Simulation summary

Mo2O6V in P4_2/mnm | r2SCAN meta-GGA | volume of the unit cell: 191.0 Å³ | number of formula units Z: 2 | volume per atom: 10.61 Å³
thorium tellurite in P2_1/c | r2SCAN+rVV10 | unit cell volume (Z = 2): 277.9 Å³ | volume per atom: 15.44 Å³